DFT results

crystal & symmetry & case & functional & result \\
\hline
ordered CuInSe$_{1.5}$S$_{0.5}$ & No. 5 & electrons as charge carriers & HSE06 with spin–orbit coupling & peak thermoelectric power factor per relaxation time at 300 K 1.2 ×10¹⁰ W/(m K² s); peak thermoelectric power factor per relaxation time at 600 K 3.3 ×10¹⁰ W/(m K² s); peak thermoelectric power factor per relaxation time at 900 K 6.0 ×10¹⁰ W/(m K² s) \\
Sc (scandium) & No. 194 & - & r²SCAN & absorption cross section per unit volume of a small sphere in water from 400 to 700 nm 21 μm²/μm³; absorption cross section per unit volume of a small sphere in water from 700 to 1350 nm 6.1 μm²/μm³ \\